First-principles data

Task: estimate the r²SCAN result for LaY2Al6 [P6/mmm].
Answer: La 5d projected DOS at the Fermi level (states/eV per La atom) 0.76, La 4f projected DOS at the Fermi level (states/eV per La atom) 0.080, Y 4d projected DOS at the Fermi level (states/eV per Y atom) 0.75 and Al 3p projected DOS at the Fermi level (states/eV per Al atom) 0.24

Task: estimate the r²SCAN result for Hf₃Zr₇Ga₃Sb₃ [No. 189].
Answer: Hf 5d projected DOS at the Fermi level (states/eV per Hf atom) 0.63, Zr 4d projected DOS at the Fermi level (states/eV per Zr atom) 0.67, Ga 4s projected DOS at the Fermi level (states/eV per Ga atom) 0.006, Ga 4p projected DOS at the Fermi level (states/eV per Ga atom) 0.10, Sb 5s projected DOS at the Fermi level (states/eV per Sb atom) 0.005 and Sb 5p projected DOS at the Fermi level (states/eV per Sb atom) 0.064

Q: What does r²SCAN give for Ta₄InSnC₂ [No. 187]?
A: The Ta 5d projected DOS at the Fermi level (states/eV per Ta atom) is 0.61, the In 5s projected DOS at the Fermi level (states/eV per In atom) is 0.027, the In 5p projected DOS at the Fermi level (states/eV per In atom) is 0.13, the Sn 5s projected DOS at the Fermi level (states/eV per Sn atom) is 0.068, the Sn 5p projected DOS at the Fermi level (states/eV per Sn atom) is 0.22 and the C 2p projected DOS at the Fermi level (states/eV per C atom) is 0.086.

Q: What does r²SCAN give for Ir₃PtB₃ [No. 148]?
A: The Ir 5d projected DOS at the Fermi level (states/eV per Ir atom) is 0.33, the Pt 5d projected DOS at the Fermi level (states/eV per Pt atom) is 0.17 and the B 2p projected DOS at the Fermi level (states/eV per B atom) is 0.12.

Q: What does r²SCAN give for V3GaN [Pm-3m]?
A: The V 3d projected DOS at the Fermi level (states/eV per V atom) is 1.04, the Ga 4s projected DOS at the Fermi level (states/eV per Ga atom) is 0.010, the Ga 4p projected DOS at the Fermi level (states/eV per Ga atom) is 0.17 and the N 2p projected DOS at the Fermi level (states/eV per N atom) is 0.084.

Task: estimate the r²SCAN result for Sr2La3Si7 [P-62m].
Answer: Sr 4d projected DOS at the Fermi level (states/eV per Sr atom) 0.36, La 5d projected DOS at the Fermi level (states/eV per La atom) 0.50, La 4f projected DOS at the Fermi level (states/eV per La atom) 0.086 and Si 3p projected DOS at the Fermi level (states/eV per Si atom) 0.16

Q: What does r²SCAN give for VRh₂Cu [No. 225]?
A: The V 3d projected DOS at the Fermi level (states/eV per V atom) is 0.35, the Rh 4d projected DOS at the Fermi level (states/eV per Rh atom) is 0.27 and the Cu 3d projected DOS at the Fermi level (states/eV per Cu atom) is 0.026.

Task: estimate the r²SCAN result for MnGa₂Al₆ [No. 189].
Answer: Mn 3d projected DOS at the Fermi level (states/eV per Mn atom) 0.60, Ga 4s projected DOS at the Fermi level (states/eV per Ga atom) 0.057, Ga 4p projected DOS at the Fermi level (states/eV per Ga atom) 0.19 and Al 3p projected DOS at the Fermi level (states/eV per Al atom) 0.17

Task: estimate the r²SCAN result for NbW [No. 129].
Answer: Nb 4d projected DOS at the Fermi level (states/eV per Nb atom) 0.54 and W 5d projected DOS at the Fermi level (states/eV per W atom) 0.36

Q: What does r2SCAN+rVV10 give for La₅Co₂Te₂ [No. 63]?
A: The La 5d projected DOS at the Fermi level (states/eV per La atom) is 0.72, the La 4f projected DOS at the Fermi level (states/eV per La atom) is 0.069, the Co 3d projected DOS at the Fermi level (states/eV per Co atom) is 0.39, the Te 5s projected DOS at the Fermi level (states/eV per Te atom) is 0.008 and the Te 5p projected DOS at the Fermi level (states/eV per Te atom) is 0.062.

Q: What does r²SCAN give for CrCoPt2 [I4/mmm]?
A: The Cr 3d projected DOS at the Fermi level (states/eV per Cr atom) is 1.23, the Co 3d projected DOS at the Fermi level (states/eV per Co atom) is 1.07 and the Pt 5d projected DOS at the Fermi level (states/eV per Pt atom) is 0.42.

Task: estimate the r²SCAN result for LiSn [No. 10].
Answer: Sn 5s projected DOS at the Fermi level (states/eV per Sn atom) 0.073 and Sn 5p projected DOS at the Fermi level (states/eV per Sn atom) 0.41

Q: What does r²SCAN give for SrPtAsO₆ [No. 149]?
A: The Sr 4d projected DOS at the Fermi level (states/eV per Sr atom) is 0.024, the Pt 5d projected DOS at the Fermi level (states/eV per Pt atom) is 1.05, the As 4s projected DOS at the Fermi level (states/eV per As atom) is 0.008, the As 4p projected DOS at the Fermi level (states/eV per As atom) is 0.020 and the O 2p projected DOS at the Fermi level (states/eV per O atom) is 0.33.

Task: estimate the r²SCAN result for NaPd₂Ge₂ [No. 139].
Answer: Pd 4d projected DOS at the Fermi level (states/eV per Pd atom) 0.28, Ge 4s projected DOS at the Fermi level (states/eV per Ge atom) 0.050 and Ge 4p projected DOS at the Fermi level (states/eV per Ge atom) 0.48

Q: What does r²SCAN give for Ca₂PdAu [No. 225]?
A: The Ca 3d projected DOS at the Fermi level (states/eV per Ca atom) is 0.55, the Pd 4d projected DOS at the Fermi level (states/eV per Pd atom) is 0.085 and the Au 5d projected DOS at the Fermi level (states/eV per Au atom) is 0.034.

Task: estimate the r²SCAN result for ZrAu₂ [No. 191].
Answer: Zr 4d projected DOS at the Fermi level (states/eV per Zr atom) 1.06 and Au 5d projected DOS at the Fermi level (states/eV per Au atom) 0.074